Computed values

Formula; Symmetry; Theory; Result
La2Co4Cu5Ag; Pmmm; r²SCAN; "unit-cell volume 187.8 Å³; number of atoms in the cell 12"
YCo3; R-3m; r²SCAN; "cell volume (hexagonal axes) 528.8 Å³; number of atoms in the cell 36"
TaNbC2; P-6; PBEsol; "cell volume 143.1 Å³; number of atoms in the cell 12"
RbEuO2; R-3m; PBE; volume of the unit cell (hexagonal axes, 12 atoms) 221.0 Å³
Cu4Ag2PdIn3Sn2; Pm; PET-MAD-S 1.6 (machine-learned potential); cell volume V (24 atoms) 465.4 Å³
KNbSe2; P63/mmc; r2SCAN+rVV10; unit cell volume (8 atoms) 180.3 Å³
CuAsS; Pmn21; r2SCAN+rVV10; "cell volume (Z = 2) 102.2 Å³; volume per atom 17.03 Å³"
Cr3Si-type Nb3Si; -; PBE; "unit cell volume (Z = 2) 133.5 Å³; volume per atom 16.68 Å³"